DFT results

Task: estimate the r2SCAN meta-GGA result for V2Pd8Cu in C2/m.
Answer: formation enthalpy -0.2 eV/atom

Task: estimate the r2SCAN meta-GGA result for tetragonal LaFe2Si2 in I4/mmm.
Answer: formation enthalpy -0.5 eV/atom

Q: What does r2SCAN meta-GGA give for tetragonal Hf2CrGe2 in P4/mbm?
A: The formation enthalpy is -0.5 eV/atom.

Q: What does SevenNet-l3i5 (machine-learned potential) give for Ga7P3Bi3Sb in R3m?
A: The formation enthalpy is -0.1 eV/atom.

Task: estimate the r2SCAN meta-GGA result for tetragonal WNi in P4/mmm.
Answer: formation enthalpy 0.1 eV/atom

Task: estimate the RPA@r2SCAN result for cubic ZrNbF6 in Fm-3m (remark: doubtful: a missing or small moment may come from starting with too little spin, or none).
Answer: formation enthalpy -3.0 eV/atom

Q: What does DFT-LDA give for rhombohedral PbHgSe2 in R3m (remark: doubtful: it includes the strain energy of another functional's geometry)?
A: The formation enthalpy is -0.2 eV/atom.

Q: What does r2SCAN meta-GGA give for SrYAuSe2S in Cmcm?
A: The formation enthalpy is -1.7 eV/atom.

Q: What does r2SCANh give for tetragonal CuMg2InSe4 in I-42m?
A: The formation enthalpy is -1.0 eV/atom.

Q: What does r2SCAN+rVV10 give for Sn3Te2Se in P-3m1?
A: The formation enthalpy is -0.3 eV/atom.

Task: estimate the r2SCAN meta-GGA result for hexagonal Zr3PdPt2Zn3 in P-62m.
Answer: formation enthalpy -0.8 eV/atom

Q: What does r2SCAN+rVV10 give for triclinic C12H12ClCuN4O4S4 in P-1?
A: The formation enthalpy is 0.1 eV/atom.

Q: What does rev-vdW-DF2 give for PdThSe2 in P3m1?
A: The formation enthalpy is -1.2 eV/atom.

Task: estimate the r2SCAN meta-GGA result for Sc2Se in Pnma.
Answer: formation enthalpy -1.1 eV/atom

Task: estimate the r2SCAN meta-GGA result for monoclinic Nb2V2Pt in P2/m.
Answer: formation enthalpy -0.2 eV/atom

Task: estimate the AM05 result for eta-AuSn4 in Ccce.
Answer: formation enthalpy -0.1 eV/atom
In experiments on AuSn4 (phase not stated), the formation enthalpy is -9.25 kcal/mol, or -0.0802 eV/atom (298.15 K).

Task: estimate the HSE06 hybrid DFT result for tetragonal Pb2CuAuO4 in P4/mmm.
Answer: formation enthalpy -0.5 eV/atom

Q: What does r2SCAN+rVV10 give for monoclinic Cs2HgSiTe4 in C2?
A: The formation enthalpy is -0.7 eV/atom.

Q: What does r2SCAN+U give for triclinic KMo2(P2O7)2 in P-1?
A: The formation enthalpy is -2.4 eV/atom.

Q: What does DFT (PBEsol) give for tetragonal RbMg4P2As in P4/mmm?
A: The formation enthalpy is -0.6 eV/atom.

Q: What does r2SCAN+rVV10 give for trigonal Tl2SnSb2Se6 in P-31m (no spin)?
A: The formation enthalpy is -0.4 eV/atom.

Q: What does r2SCAN meta-GGA give for Mg2Ru2Sn in P4/mbm?
A: The formation enthalpy is -0.1 eV/atom.

Task: estimate the DFT-LDA result for monoclinic YScGe2O7 in C2 (remark: doubtful: it includes the strain energy of another functional's geometry).
Answer: formation enthalpy -2.9 eV/atom

Q: What does DFT (PBEsol) give for hexagonal V4InGaC2 in P-6m2 (1 + 1 superlattice)?
A: The formation enthalpy is -0.5 eV/atom.